Computed values

Within r²SCAN, Cr₅InSe₈ [F4̄3m] is found to have a formation energy relative to the convex hull of 0.0 meV atom⁻¹, an energy of cohesion of 3.67 eV/atom, an electronic DOS g(E_F) of 0.02 per eV per atom, a bare electronic specific heat coefficient γ of 0.7 mJ/(mol K²) and a calculated density of 5.38 g cm⁻³.
Zr3Ni4Si4 [Immm] was studied in ab initio molecular dynamics (r2SCAN, at a learned potential's melting point), where its enthalpy of fusion from ab initio molecular dynamics equals 422 kJ/mol, its (V_liquid − V_solid)/V_solid at T_m equals 6.6 %, its volume of the solid at the calculated melting point from ab initio molecular dynamics equals 15.23 Å³/atom, its melt density from ab initio molecular dynamics at the calculated melting temperature equals 5.77 g cm⁻³, its AIMD mean atomic diffusivity in the liquid at the calculated T_m equals 1.8 10⁻⁵ cm²/s and its N(E_F) of the liquid at the calculated T_m (AIMD) equals 0.63 per eV and atom.
Mn₂VTi₃C [Fd3̄m] (double counting: fixed, bands: pbesol, kelvin: 600) was studied in PBEsol+DMFT at 600 K with a fixed double counting, where its relative DMFT spectral weight of the magnetic ions at the poorer gap edge (taken as 0 for no gap or a gap set by a wide band) equals 0.00 % and its electronic heat capacity coefficient by DMFT equals 33.6 mJ/(mol K²).
In the lab, CaB6 (Pm-3m) shows a density of 2.43 g/cm³ (D2_1). CaB6 [Pm-3m] was studied in r²SCAN, where its formation energy relative to the convex hull equals 0.0 meV atom⁻¹, its energy of cohesion equals 6.08 eV/atom, its electronic DOS g(E_F) equals 0.015 per eV per atom, its bare electronic specific heat coefficient γ equals 0.28 mJ/(mol K²) and its calculated density equals 2.46 g cm⁻³.
In experiments on Mn3Ga (tetragonal DO22, I4/mmm) at ambient pressure, the Sommerfeld coefficient is 19 mJ/(mol K²) (polycrystal, fit below 5 K, low-temperature specific heat). Within PBEsol+DMFT, Mn3Ga [P63/mmc] (at 4 GPa) (remark: not the ground state) is found to have a coefficient of the T-linear term in the electronic heat capacity of 73.04 mJ/(mol K²).
Within r²SCAN, Hf4AlAs [I422] is found to have a formation energy relative to the convex hull of 0.0 meV atom⁻¹, an energy of cohesion of 6.00 eV/atom, an electronic DOS g(E_F) of 0.33 per eV per atom, a bare electronic specific heat coefficient γ of 4.68 mJ/(mol K²), a calculated density of 11.64 g cm⁻³ and a formation energy per atom including spin-orbit coupling of -0.681 eV/atom.
PdGeSe₄ [P2/m] was studied in PBEsol+DMFT, where its coefficient of the T-linear term in the electronic heat capacity equals 3.750 mJ/(mol K²).
WAl14 [P42/mnm] was studied in r²SCAN, where its formation energy relative to the convex hull equals 103 meV atom⁻¹, its energy of cohesion equals 3.85 eV/atom, its electronic DOS g(E_F) equals 0.42 per eV per atom, its bare electronic specific heat coefficient γ equals 15.0 mJ/(mol K²), its calculated density equals 3.89 g cm⁻³ and its formation energy per atom including spin-orbit coupling equals 0.035 eV/atom.
Y12Ni6Si [Im-3] was studied in r²SCAN, where its formation energy relative to the convex hull equals 29 meV atom⁻¹, its energy of cohesion equals 4.64 eV/atom, its electronic DOS g(E_F) equals 0.90 per eV per atom, its bare electronic specific heat coefficient γ equals 40.3 mJ/(mol K²) and its calculated density equals 5.34 g cm⁻³.
ErB₂C₂ [P4/mbm] was studied in r²SCAN, where its entropy of lattice vibrations at 50 K equals 5.0 J/(mol K), its entropy of lattice vibrations at 100 K equals 18.0 J/(mol K), its entropy of lattice vibrations at 200 K equals 44.0 J/(mol K), its entropy of lattice vibrations at 298 K equals 68.5 J/(mol K), its entropy of lattice vibrations at 600 K equals 129.5 J/(mol K) and its entropy of lattice vibrations at 1000 K equals 185.5 J/(mol K).
AlTiY [P4/nmm] was studied in PBEsol+DMFT, where its coefficient of the T-linear term in the electronic heat capacity equals 9.888 mJ/(mol K²).
Within PBEsol+DMFT, VTe₂ [R3m] is found to have a coefficient of the T-linear term in the electronic heat capacity of 17.841 mJ/(mol K²).
Sn₂LiSbTe₄ [P2/m] was studied in r2SCAN+rVV10, where its formation energy relative to the convex hull equals 23 meV atom⁻¹, its energy of cohesion equals 3.05 eV/atom, its electronic DOS g(E_F) equals 0.09 per eV per atom, its bare electronic specific heat coefficient γ equals 1.76 mJ/(mol K²), its calculated density equals 6.14 g cm⁻³ and its formation energy per atom including spin-orbit coupling equals -0.372 eV/atom.
Bi₄La₅S [Immm] was studied in r2SCAN+rVV10, where its formation energy relative to the convex hull equals 50 meV atom⁻¹, its energy of cohesion equals 4.93 eV/atom, its electronic DOS g(E_F) equals 0.31 per eV per atom, its bare electronic specific heat coefficient γ equals 7.3 mJ/(mol K²), its calculated density equals 7.60 g cm⁻³ and its formation energy per atom including spin-orbit coupling equals -1.478 eV/atom.
Sr₂OI₂ [Ibam] was studied in r2SCAN+rVV10, where its isochoric molar heat capacity at 50 K equals 61.0 J/(mol K), its isochoric molar heat capacity at 100 K equals 89.5 J/(mol K), its isochoric molar heat capacity at 200 K equals 110.0 J/(mol K), its isochoric molar heat capacity at 298 K equals 117.0 J/(mol K), its isochoric molar heat capacity at 600 K equals 122.5 J/(mol K) and its isochoric molar heat capacity at 1000 K equals 124.0 J/(mol K).
In the lab, Ni4B3 (phase not stated) shows a heat capacity of 128.12 J/(mol K) (298 K). Ni₄B₃ [Pnma] was studied in r²SCAN, where its isochoric molar heat capacity at 50 K equals 14.0 J/(mol K), its isochoric molar heat capacity at 100 K equals 53.9 J/(mol K), its isochoric molar heat capacity at 200 K equals 107.1 J/(mol K), its isochoric molar heat capacity at 298 K equals 135.1 J/(mol K), its isochoric molar heat capacity at 600 K equals 162.4 J/(mol K) and its isochoric molar heat capacity at 1000 K equals 170.1 J/(mol K).